r2SCAN meta-GGA run on Na3LiB2F10 [C2/m] finished: mean bond length at the Na site for 6-fold coordination = 2.287 angstrom